DFT results

Within r2SCAN, Ge3Si [Imm2] is found to have a cell volume of 353.9 Å³ and a number of atoms in the cell of 16.
AlGa2P2N [I-4m2, tetragonal] was studied in r2SCAN, where its volume of the unit cell (12 atoms) equals 204.4 Å³.